First-principles data

Compound, Space group, Theory, Result
tetragonal FeCoRh6, No. 123, r2SCAN, energy above the hull (EAH) 29 meV atom⁻¹; cohesion energy 5.30 eV atom⁻¹; DOS at the Fermi level 0.82 per eV per atom; bare linear specific-heat coefficient γb 15.44 mJ/(mol K²); ρ 11.35 g/cc
tetragonal Y2AgAu, No. 123, r2SCAN, energy above the hull (EAH) 12 meV atom⁻¹; cohesion energy 4.26 eV atom⁻¹; DOS at the Fermi level 0.56 per eV per atom; bare linear specific-heat coefficient γb 5.32 mJ/(mol K²); ρ 8.58 g/cc; heat of formation with spin-orbit effects included -0.646 eV atom⁻¹
orthorhombic Sr2CaAu, No. 63, r2SCAN, energy above the hull (EAH) 25 meV atom⁻¹; cohesion energy 2.72 eV atom⁻¹; DOS at the Fermi level 1.05 per eV per atom; bare linear specific-heat coefficient γb 9.88 mJ/(mol K²); ρ 4.44 g/cc; heat of formation with spin-orbit effects included -0.453 eV atom⁻¹
trigonal Sr2LaSe3, No. 164, r²SCAN+rVV10, energy above the hull (EAH) 34 meV atom⁻¹; cohesion energy 5.02 eV atom⁻¹; DOS at the Fermi level 0.29 per eV per atom; bare linear specific-heat coefficient γb 4.08 mJ/(mol K²); ρ 5.19 g/cc
tetragonal Ca4YIn5, No. 123, r2SCAN, energy above the hull (EAH) 7 meV atom⁻¹; cohesion energy 3.03 eV atom⁻¹; DOS at the Fermi level 0.43 per eV per atom; bare linear specific-heat coefficient γb 10.2 mJ/(mol K²); ρ 4.90 g/cc
monoclinic NiCrSe4, No. 10, r²SCAN+rVV10, energy above the hull (EAH) 42 meV atom⁻¹; cohesion energy 3.72 eV atom⁻¹; DOS at the Fermi level 0.39 per eV per atom; bare linear specific-heat coefficient γb 5.52 mJ/(mol K²); ρ 6.11 g/cc
Mg2HfTiRh4, P4/mmm, r2SCAN, energy above the hull (EAH) 11 meV atom⁻¹; cohesion energy 5.39 eV atom⁻¹; DOS at the Fermi level 0.18 per eV per atom; bare linear specific-heat coefficient γb 3.36 mJ/(mol K²); ρ 9.40 g/cc; heat of formation with spin-orbit effects included -0.861 eV atom⁻¹
tetragonal CaCr2P2, No. 139, r2SCAN, energy above the hull (EAH) 0.0 meV atom⁻¹; cohesion energy 3.94 eV atom⁻¹; DOS at the Fermi level 0.43 per eV per atom; bare linear specific-heat coefficient γb 5.10 mJ/(mol K²); ρ 3.95 g/cc